According to r2SCAN, La6CoIr2Pt (space group R3) has a product of resistivity and electron mean free path along the least favourable axis of 28.8 ×10⁻¹⁶ Ω m².
At the r2SCAN level, CaScSn2 (space group Amm2) shows a real part of the dielectric constant at a wavelength of 633 nm of 9.1 and an absorptive part ε_2 of the complex permittivity for 633 nm light of 14.